Calculated properties

monoclinic La4RhIrAu2 (P2/m, no. 10) by r2SCAN meta-GGA -> interband ε2 at 0.5 eV 52, interband ε2 at 0.75 eV 18, interband ε2 at 1 eV 17, interband ε2 at 1.25 eV 24, interband ε2 at 1.5 eV 28, interband ε2 at 2 eV 17
tetragonal LuMo5 (P4/mmm, no. 123), +1% [100] uniaxial strain, lateral dimensions fixed by DFT (PBEsol) -> min. optical phonon freq. at Γ (imag. as negative) 69.49 cm^-1
monoclinic Cs3Ba2US6 (C2/m, no. 12) by r2SCAN+rVV10 -> local magnetic moment on U 1.21 Bohr magnetons
BaAl2O4 (P6322) by r2SCAN meta-GGA (remark: without LO-TO splitting) -> maximum zone-center phonon frequency (no LO-TO splitting) 970 cm^-1
beta-TiPt by LAK (remark: doubtful: it includes the strain energy of another functional's geometry) -> E_form -0.8 eV per atom
orthorhombic ZrGa3Al2 (Cmmm, no. 65) by r2SCAN meta-GGA -> density of states at the Fermi energy 0.41 per eV per atom
rhombohedral BaCuAl2 (R3m, no. 160) by r2SCAN meta-GGA -> average Bader charge of Ba 1.12 e, average Bader charge of Cu -1.78 e, average Bader charge of Al 0.33 e
orthorhombic YZrFe10 (Pmmm, no. 47) by r2SCAN meta-GGA -> net spin moment 2.0 μB/atom
rhombohedral Ba3Ru2O9 (R-3c, no. 167) by Meep, on r2SCAN -> wire-grid polarizer extinction ratio at 365 nm 10.6 dB, wire grid polarizer transmission (365 nm) 71 %
triclinic C14H10ClN3S (P-1, no. 2) by r2SCAN+rVV10 -> E_form 0.0 eV per atom
cubic ordered MnRu2Sb0.75As0.25 (Pm-3m, no. 221) by MACE-MPA-0 (machine-learned potential) -> E_form -0.1 eV per atom
tetragonal Ta2MoPd9 (P4/mmm, no. 123), +3.6% (001) biaxial strain, out-of-plane dimension fixed by EAM (force field) -> strain energy 33.91 meV/atom, ⟨σ∥⟩ (tension positive) 8.476 GPa